Computed values

Calculations on hole-type charge carriers in La3Ga5SnO14 (space group P321, #150) with r2SCAN with spin–orbit coupling yield a Seebeck coefficient at 900 K (doping 1e+18 per cm³) of 840 μV/K, a Seebeck coefficient at 900 K (doping 1e+19 per cm³) of 642 μV/K, a Seebeck coefficient at 900 K (doping 1e+20 per cm³) of 444 μV/K and a Seebeck coefficient at 900 K (doping 1e+21 per cm³) of 245 μV/K. Calculations on hole-type charge carriers in Lu4Zr3O12 (space group P1, #1) with r2SCAN with spin–orbit coupling (remark: The holes are so heavy that they may hop rather than move in bands, which the calculation assumes) yield a Seebeck coefficient at 900 K (doping 1e+18 per cm³) of 861 μV/K, a Seebeck coefficient at 900 K (doping 1e+19 per cm³) of 663 μV/K, a Seebeck coefficient at 900 K (doping 1e+20 per cm³) of 464 μV/K and a Seebeck coefficient at 900 K (doping 1e+21 per cm³) of 267 μV/K. With r2SCAN with spin–orbit coupling, we obtain for hole-type charge carriers in BiMg2O2(PO4) (space group Cmcm, #63) a Seebeck coefficient at 900 K (doping 1e+18 per cm³) of 838 μV/K, a Seebeck coefficient at 900 K (doping 1e+19 per cm³) of 639 μV/K, a Seebeck coefficient at 900 K (doping 1e+20 per cm³) of 441 μV/K and a Seebeck coefficient at 900 K (doping 1e+21 per cm³) of 243 μV/K. Calculations on hole-type charge carriers in tri-α-PbO2-type ZnTa2O6 with HSE06 with spin–orbit coupling yield a Seebeck coefficient at 900 K (doping 1e+18 per cm³) of 834 μV/K, a Seebeck coefficient at 900 K (doping 1e+19 per cm³) of 635 μV/K, a Seebeck coefficient at 900 K (doping 1e+20 per cm³) of 437 μV/K and a Seebeck coefficient at 900 K (doping 1e+21 per cm³) of 241 μV/K.